Computed values

r²SCAN+rVV10 predicts that NiPtTe2 (R3m) has a unit-cell volume (hexagonal axes) of 256.2 Å³ and a number of formula units Z of 3.

r2SCAN gives BaGa$_{5}$ intermetallic (P6/mmm, No. 191) a unit-cell volume (Z = 1) of 135.1 Å³.

r²SCAN+rVV10 gives Lu$_{2}$MgSe$_{4}$ (lutetium magnesium selenide) (Fd$\bar{3}$m, No. 227) a unit-cell volume of 1484 Å³ and a number of formula units Z of 8.

PBE gives layered LiCrO$_{2}$ a unit-cell volume (hexagonal axes) of 105.7 Å³ and a number of formula units Z of 3.

PBEsol gives Mg$_{2}$RhAl$_{3}$ intermetallic (P6$_{3}$/mmc, No. 194) a unit-cell volume of 199.6 Å³, a number of formula units Z of 2 and a volume per atom of 16.63 Å³.

SevenNet-0+D3(BJ) (machine-learned potential) predicts that BeZnSiGeAs$_{4}$ (P1, No. 1) has a unit-cell volume (Z = 3) of 488.1 Å³.

PBEsol predicts that Ba$_{4}$ZrSn$_{2}$RuO$_{12}$ (R$\bar{3}$m, No. 166) has a unit-cell volume (hexagonal axes, Z = 3) of 885.6 Å³.

r2SCAN gives CsCl-type TiFe a unit-cell volume (2 atoms) of 25.39 Å³.